First-principles data

Task: estimate the r²SCAN result for orthorhombic Na2TiSe3 [Imm2].
Answer: cell volume 362.3 Å³, number of formula units Z 2 and volume per atom 30.19 Å³

Q: What does r2SCAN+rVV10 give for Cs3Hg2SnBr9 [P-3m1]?
A: The cell volume (15 atoms) is 528.3 Å³.

Task: estimate the SevenNet-l3i5 (machine-learned potential) result for ilmenite-type MgSnO3.
Answer: cell volume (hexagonal axes, 30 atoms) 352.2 Å³

Task: estimate the PBEsol result for trigonal Al2BP3 [P3m1].
Answer: cell volume 104.5 Å³, number of formula units Z 1 and volume per atom 17.42 Å³

Task: estimate the r2SCAN+rVV10 result for Ga2SeO5 [Immm].
Answer: cell volume (Z = 2) 179.5 Å³ and volume per atom 11.22 Å³

Task: estimate the SevenNet-0 (machine-learned potential) result for monoclinic ordered W0.875Mo0.125 [C2/m].
Answer: cell volume (16 atoms) 259.1 Å³

Task: estimate the PBE+D3 result for spinel Co3O4 (remark: D3 may have made this false).
Answer: cell volume 523.0 Å³ and number of atoms in the cell 56

Task: estimate the r²SCAN result for tetragonal Ir2MoGa [I4/mmm].
Answer: cell volume (8 atoms) 116.6 Å³